DFT results

| formula | space group | case | functional | result |
|---|---|---|---|---|
| La2MgY | P4mm | - | DFT (r2SCAN) | lattice parameter a 3.779 angstrom; lattice parameter c 9.191 angstrom; ρ_calc 4.947 g/cm^3; ⟨dNN⟩ 3.426 angstrom; shortest interatomic contact 3.292 angstrom |
| CrSiZr | Pnma | - | r2SCAN+SOC | Zr orbital magnetic moment (spin quantization axis along a) -0.003 μB |
| Ti6GeSb2 | P-62m | - | DFT (r2SCAN) | elastic shear modulus 60.6 GPa; Young's modulus 157 GPa; lateral contraction ratio ν 0.29; ρ_calc 6.19 g/cm^3; K 126 GPa; AU 0.08 |
| In3O7Ta | P-1 | - | DFT (r2SCAN) | mean net atomic charge of In from Bader analysis 2.00 e; mean net atomic charge of Ta from Bader analysis 3.05 e; mean net atomic charge of O from Bader analysis -1.29 e |
| Cu4Mo5O17 (100) | P-1 | terminated by half a plane of O, with O, half a plane of O and O beneath | DFT (r2SCAN) | outward displacement of the outermost O atoms relative to the slab centre 0.09 angstrom |
| SbSeBr (antimony selenobromide) | Pnma | - | r2SCAN+rVV10 | hole effective mass along the c axis 0.65 m₀; hole mass along the b-axis 0.86 m₀; effective hole mass parallel to a 1.3 m₀ |
| Ca4N2Sn3Sr3 | Cmmm | - | DFT (r2SCAN) | DOS(EF) 0.11 per eV per atom |
| CoGa4Ni2 | I4/mmm | - | DFT (r2SCAN) | d ln M/d ln V 1.71; K 149 GPa |